Computed values

r2SCAN run on Ag₂Sb₄Te₃ (P-3m1, trigonal) finished: calculated density = 7.25 g/cm3, signed distance to the hull of all other phases (positive above) = 90 meV atom⁻¹, cohesive energy = 2.52 eV atom⁻¹, D(EF) = 0.54 per eV per atom
r2SCAN run on MgLiSb (P4₂/mmc, tetragonal) finished: calculated density = 3.50 g/cm3, signed distance to the hull of all other phases (positive above) = 40 meV atom⁻¹, cohesive energy = 2.61 eV atom⁻¹
r2SCAN run on SrO2 (I4/mmm) finished: calculated density = 4.76 g/cm3, signed distance to the hull of all other phases (positive above) = 10 meV atom⁻¹; vs experiment: density 4.7 g/cm³ (tetragonal)
r2SCAN run on B2 ScIr (Pm-3m) finished: calculated density = 11.89 g/cm3, cohesive energy = 6.70 eV atom⁻¹, D(EF) = 0.19 per eV per atom
r2SCAN+D4 run on BiCdO2I (P4mm) finished: calculated density = 6.98 g/cm3
PBE run on SnPt₄Mn₂Mg (Cmmm, orthorhombic) finished: calculated density = 13.47 g/cm3, signed distance to the hull of all other phases (positive above) = 74 meV atom⁻¹, cohesive energy = 4.84 eV atom⁻¹, D(EF) = 0.28 per eV per atom
r2SCAN run on CoUBN (P4/nmm, tetragonal) finished: calculated density = 11.86 g/cm3, signed distance to the hull of all other phases (positive above) = -18 meV atom⁻¹, cohesive energy = 6.23 eV atom⁻¹, D(EF) = 0.51 per eV per atom
r2SCAN run on Y₅Ca₂As₅ (I4/mmm, tetragonal) finished: calculated density = 4.40 g/cm3, cohesive energy = 4.75 eV atom⁻¹
r2SCAN run on TlBI4 (I-42m) finished: calculated density = 4.93 g/cm3, signed distance to the hull of all other phases (positive above) = 2 meV atom⁻¹, cohesive energy = 2.53 eV atom⁻¹
r2SCAN run on LaPb₂F₇ (Cm, monoclinic) finished: calculated density = 7.26 g/cm3, signed distance to the hull of all other phases (positive above) = 8 meV atom⁻¹
r2SCAN+rVV10 run on CdAgTlSe₂ (Pnma, orthorhombic) finished: calculated density = 7.60 g/cm3, signed distance to the hull of all other phases (positive above) = 33 meV atom⁻¹, cohesive energy = 2.89 eV atom⁻¹
r2SCAN run on MnRb₃O₃ (C2/m, monoclinic) finished: calculated density = 4.28 g/cm3, signed distance to the hull of all other phases (positive above) = 37 meV atom⁻¹, cohesive energy = 3.62 eV atom⁻¹
r2SCAN run on indium sulphide (C2/m, monoclinic) finished: calculated density = 4.52 g/cm3, signed distance to the hull of all other phases (positive above) = 30 meV atom⁻¹, cohesive energy = 3.47 eV atom⁻¹; vs experiment: In2S3 (I41/amd): cohesive energy 3.45 eV per atom (heats of formation); In2S3 (β, I41/amd): density 4.613 g/cm³ (single crystal)
r2SCAN+rVV10 run on NbInHg₂S₂ (P-6m2, hexagonal) finished: calculated density = 8.41 g/cm3, signed distance to the hull of all other phases (positive above) = 68 meV atom⁻¹, cohesive energy = 3.48 eV atom⁻¹, D(EF) = 0.36 per eV per atom
r2SCAN+rVV10 run on CsCl-type AgYb finished: calculated density = 10.10 g/cm3, signed distance to the hull of all other phases (positive above) = -42 meV atom⁻¹, cohesive energy = 3.05 eV atom⁻¹, D(EF) = 1.02 per eV per atom; vs experiment: density 9.36 g/cm³ (high-temperature form, CsCl type, X-ray density, X-ray diffraction)
r2SCAN+rVV10 run on Cs2NaInSb2 (Ibam) finished: calculated density = 4.65 g/cm3, signed distance to the hull of all other phases (positive above) = -74 meV atom⁻¹, cohesive energy = 2.47 eV atom⁻¹
r2SCAN run on Cs2MnVF6 (Fm-3m) finished: calculated density = 5.10 g/cm3, signed distance to the hull of all other phases (positive above) = 14 meV atom⁻¹, cohesive energy = 4.47 eV atom⁻¹
r2SCAN run on tetragonal Ba2YCu3O6 (P4/mmm) finished: calculated density = 6.13 g/cm3, signed distance to the hull of all other phases (positive above) = -17 meV atom⁻¹, cohesive energy = 5.21 eV atom⁻¹; vs experiment: density 6.19 g/cm³ (tetragonal oxygen-defect perovskite, single crystal, X-ray density from cell, single-crystal X-ray diffraction)
r2SCAN run on AgYS₂ (I4₁md, tetragonal) finished: calculated density = 4.92 g/cm3, signed distance to the hull of all other phases (positive above) = 21 meV atom⁻¹, cohesive energy = 4.77 eV atom⁻¹
rev-vdW-DF2 run on tin(II) oxide (P2₁/c, monoclinic) finished: calculated density = 5.56 g/cm3; vs experiment: SnO (tetragonal, P4/nmm): density 6.446 g/cm³ (273 K)
PBE run on Pd₂BiO₄ (I4₁/a, tetragonal) finished: calculated density = 8.96 g/cm3, signed distance to the hull of all other phases (positive above) = -38 meV atom⁻¹, cohesive energy = 3.96 eV atom⁻¹, D(EF) = 0.61 per eV per atom
PBE run on AlCoSc (Cmcm, orthorhombic) finished: calculated density = 4.71 g/cm3, signed distance to the hull of all other phases (positive above) = 2 meV atom⁻¹, cohesive energy = 4.69 eV atom⁻¹, D(EF) = 0.92 per eV per atom
r2SCAN+rVV10 run on Bi₂Pb₅O₄F₈ (I4/mmm, tetragonal) finished: calculated density = 8.64 g/cm3, signed distance to the hull of all other phases (positive above) = 25 meV atom⁻¹, cohesive energy = 4.16 eV atom⁻¹
r2SCAN+U run on CaFeF6 (C2/c) finished: calculated density = 3.14 g/cm3, signed distance to the hull of all other phases (positive above) = 20 meV atom⁻¹
r2SCAN run on Ce2Mn9Fe8 (R-3m) finished: calculated density = 7.12 g/cm3, cohesive energy = 3.79 eV atom⁻¹, D(EF) = 1.024 per eV per atom
r2SCAN+rVV10 run on Ta₂PbS₂ (P-3m1, trigonal) finished: calculated density = 10.09 g/cm3, signed distance to the hull of all other phases (positive above) = 117 meV atom⁻¹, cohesive energy = 5.92 eV atom⁻¹, D(EF) = 0.56 per eV per atom
r2SCAN+U run on MoYBa₂O₆ (Immm, orthorhombic) finished: calculated density = 6.20 g/cm3, signed distance to the hull of all other phases (positive above) = -29 meV atom⁻¹
r2SCAN run on ReGdN₃ (P6₃/mmc, hexagonal) finished: calculated density = 9.75 g/cm3, signed distance to the hull of all other phases (positive above) = 292 meV atom⁻¹, cohesive energy = 5.76 eV atom⁻¹, D(EF) = 0.08 per eV per atom
r2SCAN run on sodium trifluoromanganate (R3, rhombohedral) finished: calculated density = 3.41 g/cm3, cohesive energy = 4.31 eV atom⁻¹; vs experiment: NaMnF3 (Pnma): density 3.508 g/cm³ (X-ray density)
r2SCAN run on BaGeTeO₆ (P312, trigonal) finished: calculated density = 5.44 g/cm3, signed distance to the hull of all other phases (positive above) = -55 meV atom⁻¹, cohesive energy = 4.76 eV atom⁻¹
r2SCAN run on Cu₃Se₂S (P-6m2, hexagonal) finished: calculated density = 5.65 g/cm3, signed distance to the hull of all other phases (positive above) = -14 meV atom⁻¹, cohesive energy = 3.52 eV atom⁻¹, D(EF) = 0.30 per eV per atom
PBEsol run on FeLuSi (Pnma, orthorhombic) finished: calculated density = 9.40 g/cm3, D(EF) = 1.10 per eV per atom